Computed values

Mn4Ni3CdO12 (space group Im-3) was studied in PBE+U, where its unit cell volume (40 atoms) equals 393.6 Å³. Mn3Co (space group Pmmm) was studied in GGA-PBEsol (remark: doubtful), where its unit cell volume (4 atoms) equals 41.57 Å³. Within GGA-PBE, CuZnS2 (space group Pmc21) is found to have a unit cell volume (Z = 2) of 152.3 Å³. Within SevenNet-0 (machine-learned potential), LaTaO4 (space group P-4m2) is found to have a unit cell volume (6 atoms) of 74.71 Å³. Within r²SCAN+rVV10, PuCuTlSe2S (space group P2_1/m) is found to have a unit cell volume (12 atoms) of 312.2 Å³. MoNaO3 (space group R-3c) was studied in PET-MAD-S 1.6 (machine-learned potential), where its unit cell volume (hexagonal axes, 30 atoms) equals 342.2 Å³. Within r²SCAN, Ag2GeTeO6 (space group R3) is found to have a unit cell volume (hexagonal axes, 30 atoms) of 386.1 Å³ and a volume per atom of 12.87 Å³. Within PBE+U, Fe5LiF12 (space group Cmmm) is found to have a unit cell volume of 438.8 Å³ and a number of formula units Z of 2. Within r²SCAN, ZnGeF6 (space group R-3) is found to have a unit cell volume (hexagonal axes, 24 atoms) of 282.7 Å³. AlTaCo2 (space group Fm-3m) was studied in r²SCAN, where its unit cell volume equals 207.7 Å³, its number of atoms in the cell equals 16 and its volume per atom equals 12.98 Å³. Within GGA-PBEsol, HfBi12O20 (space group I23) is found to have a unit cell volume of 1056 Å³, a number of atoms in the cell of 66 and a volume per atom of 16.00 Å³. Within r²SCAN, MnTa (space group Pm-3m) is found to have a unit cell volume (2 atoms) of 28.33 Å³. CaLi2AsP (space group I4mm) was studied in PET-MAD-S 1.6 (machine-learned potential), where its unit cell volume (10 atoms) equals 180.7 Å³. Within r²SCAN, Pt5Y (space group P6/mmm) is found to have a unit cell volume (6 atoms) of 108.2 Å³. Within MACE-MPA-0 (machine-learned potential), Zr2As (space group P4/nmm) is found to have a unit cell volume of 115.6 Å³ and a number of formula units Z of 2. Within GGA-PBEsol, Pd2MgCa2 (space group Immm) is found to have a unit cell volume (10 atoms) of 220.5 Å³.